We ran rVV10 on Ti2PS2 [C2/m] and found that its unit cell volume is 181.2 Å³ and its number of atoms in the cell is 10.
We ran r2SCAN+D3(BJ) on BrC3N [P21/m] and found that its volume of the unit cell (10 atoms) is 184.5 Å³ and its volume per atom is 18.45 Å³.
We ran PBE on AsTeTi [Immm] and found that its conventional cell volume is 245.8 Å³, its number of atoms in the cell is 12 and its volume per atom is 20.48 Å³.
When IrNb6Sn [Pm-3] is calculated with r2SCAN, the cell volume V is 142.4 Å³, the number of atoms in the cell is 8 and the volume per atom is 17.80 Å³.
When Ni2OF2 [P-3m1] is calculated with r2SCAN+rVV10, the unit cell volume is 51.10 Å³ and the number of formula units Z is 1.
When AsAu2BiO8 [C2] is calculated with PBE, the conventional cell volume (24 atoms) is 417.2 Å³ and the volume per atom is 17.38 Å³.
When tetragonal BiOCl [P4/nmm] is calculated with r2SCAN+D4, the unit cell volume is 112.3 Å³, the number of formula units Z is 2 and the volume per atom is 18.72 Å³.
We ran optB88-vdW on AgIn3Sb2Te2 [P-4m2] and found that its unit cell volume is 291.3 Å³, its number of formula units Z is 1 and its volume per atom is 36.41 Å³.
When GeNiPt2 [I4/mcm] is calculated with r2SCAN, the volume of the conventional unit cell is 223.0 Å³, the number of formula units Z is 4 and the volume per atom is 13.94 Å³.
We ran PBEsol on Ag5I2PS4 [Amm2] and found that its unit cell volume is 551.5 Å³ and its number of atoms in the cell is 24.
We ran r2SCAN on BaCuMg [P-62m] and found that its volume of the conventional unit cell is 257.6 Å³, its number of formula units Z is 3 and its volume per atom is 28.62 Å³.
We ran HSE03+SOC on ScW5 [Cmmm] and found that its volume of the conventional unit cell is 196.9 Å³ and its number of formula units Z is 2.
We ran PET-MAD-S 1.6 (machine-learned potential) on C3Ge2Si4Sn [P3m1] and found that its unit cell volume (10 atoms) is 152.9 Å³.
We ran r2SCAN on Ag3S4Sb [Pmn21] and found that its unit cell volume is 387.4 Å³ and its number of formula units Z is 2.
We ran PET-OMAD-S (machine-learned potential) on C15 lanthanum dialuminide and found that its conventional cell volume is 517.2 Å³ and its number of atoms in the cell is 24.
We ran LDA on silver orthoperiodate [R-3c] and found that its volume of the unit cell (hexagonal axes) is 920.9 Å³ and its number of formula units Z is 6.
When AsGa2InSb2 [Cm] is calculated with PET-OMat-S (machine-learned potential), the unit-cell volume (Z = 2) is 357.7 Å³.
When LaSc2Ga4 [Immm] is calculated with MACE-MPA-0 (machine-learned potential), the unit cell volume is 306.3 Å³ and the number of formula units Z is 2.
We ran r2SCAN on Hg6S2Se3Te [P1] and found that its unit cell volume (12 atoms) is 350.7 Å³.
When BCo6Ti2 [Fm-3m] is calculated with r2SCAN, the unit cell volume (36 atoms) is 387.4 Å³ and the volume per atom is 10.76 Å³.
When BaSrZr2O6 [R3m] is calculated with PBEsol, the unit cell volume (hexagonal axes) is 433.6 Å³ and the number of formula units Z is 3.
We ran MACE-MPA-0 (machine-learned potential) on As2GaIn2P [Imm2] and found that its unit-cell volume (12 atoms) is 319.7 Å³.
We ran SevenNet-0 (machine-learned potential) on LaSiO [R-3m] and found that its volume of the unit cell (hexagonal axes) is 367.0 Å³ and its number of atoms in the cell is 18.
When Ca2Hf3O8 [C2/m] is calculated with SevenNet-l3i5 (machine-learned potential), the unit cell volume is 372.3 Å³, the number of atoms in the cell is 26 and the volume per atom is 14.32 Å³.
We ran rev-vdW-DF2 on Ga2NP [P-6m2] and found that its unit cell volume is 71.83 Å³, its number of formula units Z is 1 and its volume per atom is 17.96 Å³.
We ran PET-MAD-S 1.6 (machine-learned potential) on Au3Li [P63/mmc] and found that its unit cell volume (8 atoms) is 132.6 Å³ and its volume per atom is 16.57 Å³.
We ran PET-OMat-S (machine-learned potential) on Ir3Zn2 [R-3m] and found that its unit-cell volume (hexagonal axes) is 214.6 Å³ and its number of atoms in the cell is 15.
We ran MACE-MPA-0 (machine-learned potential) on CaTaB4C4 [P4/m] and found that its cell volume is 89.83 Å³ and its number of formula units Z is 1.
When La2Ni2AsP [Amm2] is calculated with MACE-MPA-0 (machine-learned potential), the volume of the unit cell is 240.1 Å³ and the number of formula units Z is 2.
When Cd2S5Sn3 [C2/m] is calculated with PBEsol, the conventional cell volume (Z = 2) is 443.9 Å³ and the volume per atom is 22.19 Å³.
When CrZr2VN4 [R-3m] is calculated with r2SCAN, the unit-cell volume (hexagonal axes) is 254.2 Å³ and the number of formula units Z is 3.
We ran r2SCAN on 2H-barium manganite [P63/mmc] and found that its unit cell volume (Z = 2) is 135.8 Å³ and its volume per atom is 13.58 Å³.